Computed values

We ran r²SCAN on Cs2AgPdO4 in Amm2 and found that its m*_DOS (electrons) is 9.1 m_0, its conduction band effective density of states N_c at 300 K is 6.9e+20 cm^-3, its E(next same-spin CB) − E(lowest CB) is 0.01 eV, its absolute energy difference between the majority- and minority-spin conduction band edges is 0.70 eV, its hole effective mass m_h* is 4.3 m_0 and its hole density-of-states effective mass is 3.5 m_0.